{"formula": "orthorhombic K₄MgZnO₄", "sg": "I222, No. 23", "xc": "r2SCAN", "Debye sound velocity [km s⁻¹]": 2.52, "maximum speed of sound in any direction [km s⁻¹]": 5.82, "lowest elastic wave velocity along any direction [km s⁻¹]": 1.57, "Zac (polycrystalline) [MRayl]": 15.0, "minimum lattice thermal conductivity at room temperature (Cahill model) [W/mK]": 0.74}
{"formula": "tetragonal CuAl₂PN₄", "sg": "I4̄2m, No. 121", "xc": "r2SCAN", "Debye sound velocity [km s⁻¹]": 5.82, "maximum speed of sound in any direction [km s⁻¹]": 10.14, "lowest elastic wave velocity along any direction [km s⁻¹]": 4.17, "Zac (polycrystalline) [MRayl]": 40.2, "minimum lattice thermal conductivity at room temperature (Cahill model) [W/mK]": 1.61}